With HSE12, we obtain for PtNi6Cu [P4/mmm] (remark: another spin order may be lower) a magnetic moment of 6.16 μB per formula unit.

Calculations on RbSe2Sm [R-3m] with DFT-PBE (remark: 4f moments left out) yield a magnetic moment of 0.00 μB per formula unit.